First-principles data

HgZnSTe (R3m) was studied in SevenNet-0 (machine-learned potential), where its elastic stiffness constant C44 equals 11.44 GPa, its ν (Hill average) equals 0.361, its longitudinal sound speed in the polycrystalline material equals 3.190 km/s, its transverse wave speed cT in a polycrystalline solid equals 1.486 km/s and its elastic Debye temperature θD equals 163.2 K.

Zn5Se3Te2 (R3m) was studied in PET-OMat-S+D3(BJ) (machine-learned potential), where its elastic stiffness constant C44 equals 20.99 GPa, its ν (Hill average) equals 0.308, its longitudinal sound speed in the polycrystalline material equals 4.001 km/s, its transverse wave speed cT in a polycrystalline solid equals 2.108 km/s and its elastic Debye temperature θD equals 240.5 K.